First-principles data

O2Sc2Zn (space group I4/mmm) by r2SCAN -> product of λ and the phonons' mean square energy in r2SCAN, with any correction for spin-orbit coupling 219 meV², logarithmic mean energy of the phonons that couple in r2SCAN, with any correction for spin-orbit coupling 17.8 meV
Al3LaNi2 (space group Cmcm) by r2SCAN -> product of λ and the phonons' mean square energy in r2SCAN, with any correction for spin-orbit coupling 123 meV², logarithmic mean energy of the phonons that couple in r2SCAN, with any correction for spin-orbit coupling 17.7 meV, thermodynamic critical field at 0 K 0 mT